First-principles data

We ran r²SCAN+rVV10 on C5H3BrOS (P21/c) and found that its electron effective mass for density of states calculations is 5.6 m_0, its 300 K effective density of conduction-band states NC is 3.3e+20 per cm³, its energy separation between the two lowest conduction bands is 0.00 eV, its mh is 3.8 m_0, its hole DOS mass mdh is 6.1 m_0 and its valence-band effective DOS at 300 K is 3.8e+20 per cm³.
We ran r²SCAN+U on orthorhombic UMoO5 (Pcca) and found that its phonon free energy at 50 K is 63 meV/atom, its phonon free energy at 100 K is 62 meV/atom, its phonon free energy at 200 K is 52 meV/atom, its phonon free energy at 298 K is 33 meV/atom, its phonon free energy at 600 K is -59 meV/atom and its phonon free energy at 1000 K is -236 meV/atom.
We ran DFT-r2SCAN on cubic Gd6Mg23C (Fm-3m) and found that its average QTAIM charge of Gd is 1.16 e and its average QTAIM charge of C is -2.26 e.
We ran DFT-r2SCAN on monoclinic Re3P4 (C2/m) and found that its Re root mean square displacement (1D RMSD) at 0 K is 0.025 Å and its P root mean square displacement (1D RMSD) at 0 K is 0.042 Å.
We ran DFT-r2SCAN on orthorhombic HoCoSi2 (Cmcm) and found that its C11 is 204 GPa, its C12 is 92.7 GPa, its C13 is 71.3 GPa, its C22 is 233 GPa, its C23 is 119 GPa and its C33 is 238 GPa.
When rhombohedral ordered Ca2AsBr0.5I0.5 (R-3m) is calculated with DFT-PBEsol, the single-crystal elastic constant C13 is 19.68 GPa, the single-crystal elastic constant C33 is 50.97 GPa, the single-crystal elastic constant C44 is 19.13 GPa, the Poisson's ratio (Voigt–Reuss–Hill average) is 0.246, the polycrystalline P-wave velocity is 4.079 km/s and the transverse acoustic velocity vT in polycrystalline form is 2.367 km/s.
When cubic MgTi3N (Pm-3m) is calculated with r²SCAN+SOC, the calculated energy band gap is 0.00 eV.
When C8H9NO9Zn (P-1) is calculated with r²SCAN+rVV10, the E_above_hull is 247 meV/atom, the cohesive energy is 4.79 eV per atom and the D_calc is 2.13 g/cc.
We ran DFT-r2SCAN on orthorhombic Sc3AlO (001) (Cmcm) (top layer Sc, then O) and found that its electron work function is 3.33 eV.
We ran r²SCAN+rVV10 on triclinic C24H23NO5S (P1) and found that its CBM effective mass is 7.00 m_0.
We ran r²SCAN+rVV10 on monoclinic NpPuBr6 (C2/m) and found that its dNN(Pu–Br) is 2.87 Å and its dNN(Np–Br) is 2.88 Å.
When SnAsS3 (C2/m) is calculated with TASK, the hole effective mass mh* harmonically averaged over directions is 0.720 m_0 and the median of the optical transition energies is 4.737 eV.
We ran HSE06+D3 on C4H10Se (P1) (+0.5% biaxial strain in the (010) plane) and found that its calculated energy band gap is 4.80 eV.
We ran r²SCAN+U on triclinic Zn2MnTaO6 (P1) and found that its E_above_hull is 56 meV/atom, its D_calc is 7.15 g/cc and its formation energy E_f calculated with spin–orbit coupling (SOC) is -2.276 eV per atom.
When cubic CaSiO3 perovskite (Pm-3m) (+4.5% biaxial strain in the (110) plane, other dimensions held) is calculated with B1WC (remark: without LO-TO splitting), the highest-frequency Γ mode without LO–TO splitting is 673 cm-1.
When NdAu2In (Fm-3m) is calculated with DFT-r2SCAN, the electronic DOS at the Fermi energy is 0.37 per eV per atom.